DFT results

Crystal, Space group, Method, Result
Ba2BN2F, Pnma, r²SCAN, √⟨u²⟩ per Cartesian component for Ba at 0 K 0.040 Å; √⟨u²⟩ per Cartesian component for B at 0 K 0.061 Å; √⟨u²⟩ per Cartesian component for N at 0 K 0.071 Å; √⟨u²⟩ per Cartesian component for F at 0 K 0.067 Å
RuIn3, P42/mnm, r²SCAN, √⟨u²⟩ per Cartesian component for Ru at 0 K 0.033 Å; √⟨u²⟩ per Cartesian component for In at 0 K 0.040 Å
Ca3Ru2O7, Cmc21, r²SCAN, √⟨u²⟩ per Cartesian component for Ca at 0 K 0.048 Å; √⟨u²⟩ per Cartesian component for Ru at 0 K 0.030 Å; √⟨u²⟩ per Cartesian component for O at 0 K 0.058 Å
SrZrGeO5, C2/c, r²SCAN, √⟨u²⟩ per Cartesian component for Sr at 0 K 0.047 Å; √⟨u²⟩ per Cartesian component for Zr at 0 K 0.034 Å; √⟨u²⟩ per Cartesian component for Ge at 0 K 0.035 Å; √⟨u²⟩ per Cartesian component for O at 0 K 0.059 Å
BaSr2As2, P-3m1, r2SCAN+rVV10, √⟨u²⟩ per Cartesian component for Ba at 0 K 0.044 Å; √⟨u²⟩ per Cartesian component for Sr at 0 K 0.047 Å; √⟨u²⟩ per Cartesian component for As at 0 K 0.047 Å
Ba2InBiO, P21/m, r2SCAN+rVV10, √⟨u²⟩ per Cartesian component for Ba at 0 K 0.042 Å; √⟨u²⟩ per Cartesian component for In at 0 K 0.043 Å; √⟨u²⟩ per Cartesian component for Bi at 0 K 0.038 Å; √⟨u²⟩ per Cartesian component for O at 0 K 0.065 Å
KAlBr4, Pnna, r2SCAN+rVV10, √⟨u²⟩ per Cartesian component for K at 0 K 0.071 Å; √⟨u²⟩ per Cartesian component for Al at 0 K 0.057 Å; √⟨u²⟩ per Cartesian component for Br at 0 K 0.059 Å
t-LiFeO2, Pna21, r2SCAN+U, √⟨u²⟩ per Cartesian component for Li at 0 K 0.081 Å; √⟨u²⟩ per Cartesian component for Fe at 0 K 0.041 Å; √⟨u²⟩ per Cartesian component for O at 0 K 0.057 Å
low-temperature Li3AsO4, -, r²SCAN, √⟨u²⟩ per Cartesian component for Li at 0 K 0.080 Å; √⟨u²⟩ per Cartesian component for As at 0 K 0.036 Å; √⟨u²⟩ per Cartesian component for O at 0 K 0.057 Å
B1 NaI, -, r2SCAN+rVV10, √⟨u²⟩ per Cartesian component for Na at 0 K 0.079 Å; √⟨u²⟩ per Cartesian component for I at 0 K 0.049 Å
Ga2S3, I41md, r2SCAN+rVV10, √⟨u²⟩ per Cartesian component for Ga at 0 K 0.045 Å; √⟨u²⟩ per Cartesian component for S at 0 K 0.056 Å
C15 TiCr2, -, r²SCAN, √⟨u²⟩ per Cartesian component for Ti at 0 K 0.040 Å; √⟨u²⟩ per Cartesian component for Cr at 0 K 0.038 Å